Simulation summary

Task: estimate the PBEsol result for Rh4CuNiAl6 (C2/m, #12).
Answer: Debye temperature (elastic) 433.2 K

Task: estimate the PBEsol result for Cs2SiCl5I (I4mm).
Answer: Debye temperature (elastic) 138.3 K

Task: estimate the PET-OMat-S (machine-learned potential) result for CaCe3S4 (Cmmm).
Answer: Debye temperature (elastic) 326.4 K

Task: estimate the PBEsol result for Be2Cd3Se5 (R3m, #160).
Answer: Debye temperature (elastic) 226.2 K